First-principles data

## Mn5RuAl3B6 [Amm2]
DFT-r2SCAN results
K_0: 159 GPa